Calculated properties

Crystal & Space group & System & Method & Remark & Result \\
\hline
Hf$_3$TiN$_2$ (hafnium titanium nitride) & No. 38 & - & r2SCAN meta-GGA & elastically unstable & elastic tensor component C$_{44}$ -4.6 GPa; elastic tensor component C$_{55}$ 142 GPa; elastic tensor component C$_{66}$ 155 GPa \\
Pb2GeBr6 & P-31m & sheet, 4 layers & DFT-LDA & - & surface IP 6.4 eV \\
sulvanite-type Cu$_3$VTe$_4$ & - & - & r2SCAN meta-GGA & - & mean atomic volume 26 Å3/atom \\
Ca$_5$Si$_2$N$_6$ & No. 12 & native Ca interstitial, in the growth that favours it most & r²SCAN with HSE06 band edges & further charges may be stable & formation energy in the +2 charge state with the Fermi level at the valence band maximum -2.27 eV \\
Zr$_2$NbSe$_6$ (zirconium niobium selenide) & No. 12 & - & MACE-MPA-0 (machine-learned potential) & doubtful: it includes the strain energy of another functional's geometry & heat of formation -1.1 eV/atom \\
UReB4 & Cmmm & - & r2SCAN meta-GGA & - & zz component of the Re electric-field-gradient tensor in its principal axis system 6.31 ×10²¹ V/m²; electric field gradient asymmetry η at the rhenium nucleus 0.45; absolute value of eQV_zz/h at the rhenium nucleus 296 MHz; highest Re NQR frequency 85.6 MHz \\
Ti-Ni compound TiNi$_7$ & No. 187 & - & r2SCAN meta-GGA & - & theoretical bandgap 0.0 eV \\
Nb-Os compound Nb$_2$Os & No. 164 & - & r2SCAN meta-GGA & - & lowest optical phonon frequency at Γ (imaginary shown as negative) 140.6 cm^-1 \\
MgPdAuIn & F-43m & - & r2SCAN meta-GGA & metallic, and in good metals electrons carry most of the heat & Pugh's ratio B/G 3.72; longitudinal sound velocity v$_L$ 3.84 km/s; sound velocity v$_T$ (shear mode) 1.71 km/s; average acoustic velocity 1.93 km/s; Debye temperature (Θ$_D$) 221 K; minimum lattice thermal conductivity κ$_{min}$ 0.60 W/(m·K) \\
Np(SeO$_3$)$_2$ & No. 14 & - & r2SCAN meta-GGA & - & saturation magnetisation μ_0M_s 0.26 T \\
PdGeSeS$_2$ & No. 12 & antisite Se on the S sublattice, site 4i at 0.13 0 0.96, in the growth that favours it most & r²SCAN+rVV10 with HSE06 band edges & - & defect formation energy E^f for a mid-gap Fermi level -0.07 eV \\
Hf(HPO3)2 & P-3 & - & r²SCAN+rVV10 & - & energy above the convex hull 0.0 meV atom⁻¹; E$_{coh}$ per atom 5.59 eV/atom; mass per unit volume 4.19 g/cm3; formation energy with SOC -2.355 eV/atom \\